formula  space group  method  result
LaYCu2O4  P-3m1  MN12-SX  theoretical band gap 3.84 eV
C14H18CdO12S2  P-1  r²SCAN+rVV10  elastic constant (C24) -0.1 GPa; elastic constant (C25) 3.2 GPa; elastic constant (C26) -3.9 GPa; elastic constant (C34) -16.2 GPa; elastic constant (C35) 14.6 GPa; elastic constant (C36) -6.2 GPa
AcMn2SnO6  P1  r²SCAN+U shifted to the HSE06 gap  refractive index at long wavelengths 2.14; electronic permittivity 4.57; refractive index at 589 nm 2.28; birefringence at long wavelengths 0.208; birefringence at 589 nm 0.345; onset of direct absorption at 1 per μm 2.71 eV
ScTi2Pt9  P4/mmm  r²SCAN  bulk modulus 244 GPa